Computed values

NaCu3F7 in C2/c, at 300 K; DFT-r2SCAN; cubic anharmonic force as a percentage of the harmonic force at classical thermal displacements: 23; four-phonon share of heat-carrying phonon scattering in per cent: 23; coherence contribution to lattice thermal conductivity in percent: 42
HfTi2C2N in P3m1; DFT-PBEsol; atomic volume: 10 Å³/atom
rhombohedral Ir2 K3 O6 in R3̄; DFT-r2SCAN; elastic constant C11: 81.9 GPa; elastic constant C12: 37.3 GPa; elastic constant C13: 27.7 GPa; elastic constant C33: 221 GPa; elastic constant C44: 14.4 GPa; elastic constant C14: 5.6 GPa
monoclinic Ir1 La1 Pd1 Sn2 in P2₁/m; DFT-r2SCAN; D(E_F) with spin-orbit interaction: 0.56 per eV per atom
V7Ir6 in R-3m; DFT-r2SCAN; formation energy: -0.3 eV/atom
hexagonal Cu2 Nb1 in P6/mmm, (112̄0) surface plane, thickness t = 4.2 Å; HSE12s+SOC; workfunction: 4.5 eV
orthorhombic Au1 Ga4 Rh1 in Imma; DFT-r2SCAN; D(E_F) with spin-orbit interaction: 0.34 per eV per atom
rhombohedral Hf4 N3 in R3m; DFT-PBEsol (remark: the magnetic order is undecided); largest local moment: 0.08 Bohr magnetons; net magnetization: 0.08 T; spin polarization ratio at the Fermi energy (absolute value): 32 %
monoclinic Na₃NpO₄(OH)₂·2H₂O in P2₁/c; DFT-r2SCAN; elastic constant C46: -1.4 GPa
cubic Ba2 O6 Rh1 Sb1 in Fm3̄m; DFT-r2SCAN; imaginary part of the interband dielectric function at 0.5 eV: 0.06; imaginary part of the interband dielectric function at 0.75 eV: 0.08; imaginary part of the interband dielectric function at 1 eV: 0.75; imaginary part of the interband dielectric function at 1.25 eV: 0.84; imaginary part of the interband dielectric function at 1.5 eV: 0.49; imaginary part of the interband dielectric function at 2 eV: 0.31
rhombohedral Mg5 Zn1 in R32, (101̄0) surface plane, thickness t = 7.7 Å; DFT-r2SCAN; workfunction: 3.7 eV
tetragonal As4 Ca2 Cu3 Mn1 in P4̄m2; DFT-r2SCAN; volume scaling exponent of the magnetic moment: 0.41; hydrostatic bulk modulus: 80.6 GPa
rhombohedral Ga4 Hg1 Sb4 Te1 in R3m; r2SCAN+rVV10; electron effective mass m*: 0.03 m_0
orthorhombic Bi2 S5 Tl4 in Pnma; r2SCAN+rVV10; S 3p PDOS per atom integrated over occupied states: 4.6; occupied S 3p band center relative to the valence band maximum: -2.32 eV
tetragonal Mo1 Ru1 Ta1 V1 in P4mm; HSEsol; calculated band-gap energy: 0.0 eV
orthorhombic Bi1 Cd1 Na1 in Pnma, (112) surface plane; DFT-r2SCAN; workfunction: 3.8 eV
monoclinic H5 Na1 O8 P2 in P2₁/c; DFT-r2SCAN; energy separation between the two highest valence bands: 0.00 eV
orthorhombic As1 B2 P1 in Pmc2₁, under biaxial strain of +1.2% in the (001) plane; r2SCAN-L; strain energy E_s: 4.433 meV per atom; avg. in-plane stress (+ = tension): 4.782 GPa
rhombohedral Cu1 Ga1 Ni1 Sr1 in R3m; DFT-r2SCAN; magnitude of the Ni quadrupole coupling constant: 16.6 MHz; highest-frequency Ni NQR line: 8.29 MHz; principal EFG component V_zz at the Cu site: 6.99 ×10²¹ V/m²; electric field gradient asymmetry η at the copper nucleus: 0.00; magnitude of the Cu quadrupole coupling constant: 37.2 MHz; highest-frequency Cu NQR line: 18.6 MHz
1T-HfTe2 in P-3m1, Sb substituting for Te, 1 in 18; SCAN+rVV10; substitutional energy: 1.4 eV
tetragonal Mg2 Nb1 Pd9 in P4/mmm; DFT-r2SCAN; σ_abs/V for a small spherical nanoparticle in water at λ = 400–700 nm: 12 μm²/μm³; σ_abs/V for a small spherical nanoparticle in water at λ = 700–1350 nm: 3.6 μm²/μm³
C19H12F6O in Pc; r2SCAN+rVV10; formation energy: -0.4 eV/atom
triclinic Ga3 S4 in P1; r2SCAN+rVV10; formation energy: -0.7 eV/atom
orthorhombic Ga2 La1 Rh1 Si1 in Imm2; DFT-r2SCAN; reflectivity at 450 nm: 51 %; reflectivity at 550 nm: 55 %; reflectivity at 633 nm: 51 %; reflectivity at 650 nm: 50 %
B2 ScIr in Pm3̄m; HSE06 with spin–orbit coupling; S_undoped(300 K) with DOS scattering: 26 uV/K; S_undoped(600 K) with DOS scattering: 61 uV/K; S_undoped(900 K) with DOS scattering: 76 uV/K
rhombohedral Cd3 S1 Te3 Zn1 in R3m; PET-OMat-S+D3(BJ) (machine-learned potential); wavenumber of the lowest-lying optical phonon at the Brillouin zone centre (negative if imaginary): 21.38 cm-1
Li2NpSe3 in Cmmm; DFT-r2SCAN; formation energy relative to the convex hull: 14 meV per atom; cohesive energy: 4.07 eV/atom; volumetric mass density: 5.46 g/cm³; DFT+SOC formation energy: -1.544 eV/atom
ZrRu2Sn in Fm-3m, -1% biaxial strain in the (001) plane; DFT-r2SCAN; wavenumber of the lowest-lying optical phonon at the Brillouin zone centre (negative if imaginary): 186.6 cm-1
monoclinic Ag2 Al2 S3 Te1 in C2; DFT-r2SCAN; elastic constant C46: -2.8 GPa
monoclinic Bi1 Cr1 F5 in C2/c; r2SCAN+U; magnetic moment per atom: 0.0 μ_B/atom
triclinic C₁₄H₈AgN₃O₃ in P1̄; r2SCAN+rVV10; formation energy relative to the convex hull: 514 meV per atom; cohesive energy: 5.15 eV/atom; volumetric mass density: 1.96 g/cm³
tetragonal Pb1 Se2 Sr1 in P4/mmm, (110) surface plane, thickness t = 15.4 Å; HISS+SOC; surface electron affinity χ: 3.9 eV